DFT results

* Sr5Ca2Bi5 (C2/m): r2SCAN+rVV10 energy above hull 90 meV/atom, cohesive energy 3.26 eV/atom, states at Fermi level 0.27 per eV per atom, unenhanced Sommerfeld coefficient 7.6 mJ/(mol K²), density 5.45 g/cm³, formation energy with spin-orbit coupling -1.017 eV/atom
* MgRh2CuB (No. 123): r2SCAN energy above hull 93 meV/atom, cohesive energy 4.91 eV/atom, states at Fermi level 0.08 per eV per atom, unenhanced Sommerfeld coefficient 1.00 mJ/(mol K²), density 7.78 g/cm³
* KCuSbI6 (No. 5): r2SCAN+U+rVV10 energy above hull 86 meV/atom, states at Fermi level 0.35 per eV per atom, unenhanced Sommerfeld coefficient 7.38 mJ/(mol K²), density 4.43 g/cm³, formation energy with spin-orbit coupling -0.540 eV/atom
* RuPtAl2 (No. 123): PBEsol+DMFT electronic heat capacity coefficient γ 1.536 mJ/(mol K²)
* Pd2InAl (P4/mmm): r2SCAN energy above hull 14 meV/atom, cohesive energy 4.28 eV/atom, states at Fermi level 0.31 per eV per atom, unenhanced Sommerfeld coefficient 2.88 mJ/(mol K²), density 9.30 g/cm³
* Au5Sn with 4 of 20 Au atoms replaced by Pd and 2 of 4 Sn atoms by Ga: r2SCAN (remark: it fails the test of stability) volume change on forming from the elements -2.93 %, heat of formation -0.145 eV/atom, energy above competing phases 0.061 eV/atom
* Ca6MgZn5 (No. 65): r2SCAN energy above hull 33 meV/atom, cohesive energy 1.99 eV/atom, states at Fermi level 0.62 per eV per atom, unenhanced Sommerfeld coefficient 17.6 mJ/(mol K²), density 3.22 g/cm³
* BaMg2P2 (No. 139): PET-OMAD-S (machine-learned potential) lowest optical phonon at the zone centre (negative if imaginary) 62.64 cm⁻¹, mean linear thermal expansion coefficient at 300 K 17.24 10⁻⁶/K, thermal expansion coefficient across the c axis at 300 K 5.793 10⁻⁶/K, thermal expansion coefficient along the c axis at 300 K 40.14 10⁻⁶/K, mean Grüneisen parameter at 300 K 1.474, heat capacity at constant pressure at 300 K 116.10 J/(mol K)